{"compound": "scheelite-type erbium orthovanadate", "method": "r2SCAN+rVV10", "mass density [g/cm^3]": 6.86, "energy relative to competing phases [meV/atom]": 7}
{"compound": "a-S₀.₅₉Ge₀.₂₇Se₀.₁₄", "method": "r2SCAN+rVV10", "remark": "a learned potential made the glass", "ρ [g/cm^3]": 2.897, "Young's modulus of elasticity [GPa]": 12.646, "average CN": 2.543, "mean bond length [angstrom]": 2.242, "energy of formation [eV per atom]": -0.208}
{"compound": "CdCu₂La₂", "space_group": "Cmmm", "method": "r²SCAN", "mass density [g/cm^3]": 7.08, "energy relative to competing phases [meV/atom]": 0, "atomization energy per atom [eV per atom]": 3.61, "DOS at the Fermi level [per eV per atom]": 0.78}
{"compound": "a-AlYOx (Al:Y = 79:21)", "method": "r2SCAN+rVV10", "remark": "a learned potential made the glass", "ρ [g/cm^3]": 3.635, "Young's modulus of elasticity [GPa]": 133.034, "mean cation coordination number": 4.908, "mean bond length [angstrom]": 1.951, "energy of formation [eV per atom]": -3.359}
{"compound": "Mg₁₇YBa", "space_group": "R3m", "method": "r²SCAN", "mass density [g/cm^3]": 2.22, "energy relative to competing phases [meV/atom]": 15, "atomization energy per atom [eV per atom]": 1.90, "DOS at the Fermi level [per eV per atom]": 0.48}
{"compound": "PtPbO₄", "space_group": "I4₁md", "method": "HSE06", "mass density [g/cm^3]": 10.60, "mean distance to the closest neighbouring atom [angstrom]": 2.007, "lattice constant a [angstrom]": 6.673, "lattice constant c [angstrom]": 6.561, "average distance from the Pb site to its 6 nearest neighbors [angstrom]": 2.132}
{"compound": "SnCuRu₂", "space_group": "Ama2", "method": "r²SCAN", "mass density [g/cm^3]": 10.33, "energy relative to competing phases [meV/atom]": 93, "atomization energy per atom [eV per atom]": 4.91, "DOS at the Fermi level [per eV per atom]": 0.59}
{"compound": "amorphous Al0.7Mg0.24La0.06Ox", "method": "r2SCAN+rVV10", "remark": "a learned potential made the glass", "ρ [g/cm^3]": 3.38}
{"compound": "Ti₆C₂O", "space_group": "P4₂/mnm", "method": "r²SCAN", "mass density [g/cm^3]": 4.73, "energy relative to competing phases [meV/atom]": 4, "atomization energy per atom [eV per atom]": 6.31, "DOS at the Fermi level [per eV per atom]": 0.50}
{"compound": "Ni₁₀MoCr", "space_group": "I4/mmm", "method": "r²SCAN", "remark": "doubtful", "mass density [g/cm^3]": 9.213, "mean distance to the closest neighbouring atom [angstrom]": 2.462, "lattice constant a [angstrom]": 3.523, "lattice constant c [angstrom]": 21.34, "average distance between Cr and its 12 nearest neighbours [angstrom]": 2.559, "average distance between Mo and its 12 nearest neighbours [angstrom]": 2.559}
{"compound": "NiNbSrAs₂", "space_group": "I-4m2", "method": "r²SCAN", "mass density [g/cm^3]": 6.20}
{"compound": "Zn₂Cu₃O₅", "space_group": "C2/m", "method": "r2SCAN+rVV10", "mass density [g/cm^3]": 6.79, "energy relative to competing phases [meV/atom]": 64, "atomization energy per atom [eV per atom]": 4.08}